RaSnF6 (R-3) was studied in GGA-PBEsol, where its unit cell volume (hexagonal axes) equals 371.0 Å³ and its number of atoms in the cell equals 24.
Within Stillinger-Weber (force field), Cd4S3Se (Amm2) is found to have a unit cell volume of 408.4 Å³, a number of formula units Z of 2 and a volume per atom of 25.53 Å³.
Cs2CuAlCl6 (C2) was studied in GGA-PBE, where its unit cell volume (20 atoms) equals 834.8 Å³ and its volume per atom equals 41.74 Å³.
Pt2CuAl (P2/m) was studied in MACE-MPA-0 (machine-learned potential), where its unit cell volume (4 atoms) equals 57.93 Å³.
K4LiFe3Cl14 (C2/m) was studied in r²SCAN+U+rVV10, where its unit cell volume (Z = 2) equals 1121 Å³ and its volume per atom equals 25.48 Å³.
Within GGA-PBEsol, GeSeTe (I212121) is found to have a unit cell volume (Z = 4) of 358.4 Å³.
Within vdW-DF3-opt2, ScTiNi4Al2 (P4/mmm) is found to have a unit cell volume of 104.2 Å³, a number of formula units Z of 1 and a volume per atom of 13.03 Å³.
Within GGA-PBEsol, ordered Mg0.5Hg0.5S0.25Se0.75 (P3m1) is found to have a unit cell volume (8 atoms) of 213.4 Å³.
Ti3TaC4 (I4/mmm) was studied in r²SCAN, where its unit cell volume equals 166.4 Å³ and its number of atoms in the cell equals 16.
Within PET-OMat-S (machine-learned potential), HgBe3S2Te2 (P3m1) (remark: doubtful: it relaxed to a cell whose proportions differ from the given one's by over 8%) is found to have a unit cell volume (Z = 1) of 193.6 Å³.
Within PET-OMAD-S (machine-learned potential), cesium magnesium triiodide (CsMgI3) (P63/mmc) is found to have a unit cell volume of 396.2 Å³ and a number of atoms in the cell of 10.
SrNi4B (P6/mmm) was studied in r²SCAN, where its unit cell volume (12 atoms) equals 154.7 Å³.
C4H12Br4CuN2 (C2/c) was studied in LDA, where its unit cell volume (92 atoms) equals 1032 Å³.
Within r²SCAN, yttrium orthoborate (YBO3) (Pnma) is found to have a unit cell volume of 240.2 Å³ and a number of atoms in the cell of 20.
Within r²SCAN, Ag2ZnSiTe4 (I-4) is found to have a unit cell volume of 477.4 Å³ and a number of atoms in the cell of 16.
Within PET-OMat-S+D3(BJ) (machine-learned potential), MgSn2O3 (P21/m) is found to have a unit cell volume (12 atoms) of 177.5 Å³.
RbScTa2O6 (I-42m) was studied in GGA-PBE, where its unit cell volume (20 atoms) equals 252.3 Å³.
Within GGA-PBEsol, ZrCoNiZn (F-43m) is found to have a unit cell volume (Z = 4) of 214.4 Å³.
In2GaAl3P6 (P-4m2) was studied in r²SCAN, where its unit cell volume equals 265.2 Å³, its number of formula units Z equals 1 and its volume per atom equals 22.10 Å³.
Within HSE06, Sc(CN2)F (C2/c) is found to have a unit cell volume (Z = 4) of 279.2 Å³.
Fe3Al2Si3 (P-1) was studied in r²SCAN, where its unit cell volume (Z = 2) equals 191.4 Å³.
K2Mg2Si2O7 (P-31m) was studied in r²SCAN, where its unit cell volume (13 atoms) equals 147.3 Å³.
Mg2SnSiAs4 (I-4) was studied in GGA-PBEsol, where its unit cell volume equals 407.0 Å³ and its number of formula units Z equals 2.
ordered ZnSe0.2Te0.8 (R3m) was studied in GGA-PBEsol, where its unit cell volume (hexagonal axes) equals 803.6 Å³ and its number of atoms in the cell equals 30.
Within GGA-PBEsol, low cristobalite (silicon dioxide) is found to have a unit cell volume (Z = 4) of 152.9 Å³ and a volume per atom of 12.74 Å³.
Within r²SCAN, AuAsTe4 (C2/m) is found to have a unit cell volume (Z = 2) of 323.9 Å³.
Within PET-MAD-S 1.6 (machine-learned potential), ordered B3Al0.5In0.5P2As2 (P1) is found to have a unit cell volume of 240.7 Å³ and a number of atoms in the cell of 16.
ordered Ba0.5Sr0.5N3Cl (Pm) was studied in r²SCAN, where its unit cell volume (10 atoms) equals 182.3 Å³ and its volume per atom equals 18.23 Å³.
W3TaSi8 (Cmmm) was studied in GGA-PBEsol, where its unit cell volume equals 327.7 Å³, its number of formula units Z equals 2 and its volume per atom equals 13.66 Å³.
W3ZnCd2Al6 (Fmmm) was studied in GGA-PBEsol (remark: doubtful: it relaxed to a cell whose proportions differ from the given one's by over 8%), where its unit cell volume equals 746.8 Å³ and its number of atoms in the cell equals 48.
VTaC2 (P4/mmm) was studied in GGA-PBEsol, where its unit cell volume (Z = 1) equals 40.20 Å³.
YCoGa5 (P4/mmm) was studied in LDA, where its unit cell volume equals 113.1 Å³ and its number of formula units Z equals 1.